DFT results

Within HSE06, on the structure from r²SCAN, Cr8O21 (P1) is found to have an electronic permittivity of 4.00.

Within DFT (r2SCAN), NiCo$_{3}$ (P4/mmm) is found to have a density of states within about 0.4 eV of the Fermi level of 0.867 states/eV per atom, a spin polarisation near the Fermi level of -70.93 % and a largest spin moment on one atom of 1.963 μB.

Within DFT (r2SCAN), RuMgO$_{4}$ (Pnc2) is found to have a mean on site force constant (Mg) of 150 N/m, a mean on site force constant (Ru) of 520 N/m and a mean on site force constant (O) of 203 N/m.

Mn$_{2}$WV (P4/mmm) was studied in DFT (r2SCAN), where its wavelength (dip in reflectance) equals 530 nm and its reflectance (dip in reflectance) equals 48 %.

Within r²SCAN+rVV10 with HSE06 band edges, N on As's site in wurtzite InAs (P63mc) (in the growth that favours it most) is found to have a formation energy with Fermi level at valence band top (charge 0) of 1.69 eV and a formation energy with Fermi level at valence band top (charge -1) of 3.15 eV.

YPbRbCl$_{6}$ (P$\bar{3}$1c) was studied in r²SCAN+rVV10 shifted to the HSE06 gap, where its refractive index at long wavelengths equals 1.74, its electronic permittivity equals 3.03, its refractive index at 589 nm equals 1.78, its birefringence at long wavelengths equals 0.046, its birefringence at 589 nm equals 0.052 and its Abbe number equals 29.

MgBe2As2 (P-3m1) was studied in DFT (PBEsol), where its lowest optical phonon at the zone centre (negative if imaginary) equals 97.13 cm⁻¹, its mean lattice thermal conductivity at 300 K equals 12.25 W/(m K), its lattice thermal conductivity across the c axis at 300 K equals 13.94 W/(m K), its lattice thermal conductivity along the c axis at 300 K equals 8.877 W/(m K) and its mean lattice thermal conductivity at 300 K with a single isotope of each element equals 12.34 W/(m K).

TcCa$_{2}$KN$_{4}$ (Pmn2$_{1}$) was studied in hybrid DFT (HSE06), where its theoretical least direct gap equals 3.49 eV and its theoretical band gap with spin-orbit coupling equals 3.34 eV.

Al$_{2}$Ru$_{3}$Zr (P4/mmm) was studied in DFT (r2SCAN), where its volume equals 14.7 Å³/atom.

PaNa$_{5}$O$_{5}$ (C2/m) was studied in DFT (r2SCAN), where its electron mass (along c) equals 0.64 m_e, its electron mass (along b) equals 0.69 m_e and its electron mass (normal to the bc plane) equals 0.83 m_e.

Within hybrid DFT (HSE06), SnPt$_{5}$Si (P4/mmm) is found to have a theoretical band gap of 0.00 eV.

Within DFT (r2SCAN), In$_{11}$Sb$_{3}$O$_{24}$ (P1) is found to have an electron effective mass of 0.21 m_e.